Compound; Space group; Theory; Result
SrAgO2; C2/m; MACE-MPA-0 (machine-learned potential); "unit cell volume 257.6 Å³; number of atoms in the cell 16; volume per atom 16.10 Å³"
ZnFe3O(PO4)3; P21/m; r2SCAN+U; "unit cell volume 462.8 Å³; number of atoms in the cell 40"
YPS; P4/nmm; r²SCAN; unit cell volume (6 atoms) 116.5 Å³
Co2Pt5Sn; P4/mmm; GGA-PBE; "unit cell volume 121.7 Å³; number of formula units Z 1"
CuAu4; I4/mmm, No. 139; EAM (force field); "unit cell volume 159.7 Å³; number of formula units Z 2; volume per atom 15.97 Å³"
RhIrMoTa; Pmmm, No. 47; GGA-PBEsol; "unit cell volume 59.68 Å³; number of atoms in the cell 4"
Ta3AlC; Cmcm; r²SCAN; unit cell volume (20 atoms) 295.4 Å³
Sc2Co2Se5; C2/m, No. 12; r2SCAN+rVV10; "unit cell volume 373.9 Å³; number of atoms in the cell 18; volume per atom 20.77 Å³"
Al3PdTi12; P4/mmm, No. 123; r²SCAN; "unit cell volume 263.8 Å³; number of atoms in the cell 16"
antiperovskite ZnFe3C; -; GGA-PBEsol; "unit cell volume (5 atoms) 51.45 Å³; volume per atom 10.29 Å³"
AlGeSb; P-3m1, No. 164; HSE12s+SOC; "unit cell volume (6 atoms) 165.6 Å³; volume per atom 27.61 Å³"
platinum diantimonide; P-3m1, No. 164; GGA-PBEsol; "unit cell volume 69.87 Å³; number of formula units Z 1"